r²SCAN run on SrCaF5 (space group P4/mmm) finished: μ0M = 0.13 T, DOS spin polarization at EF = -100 %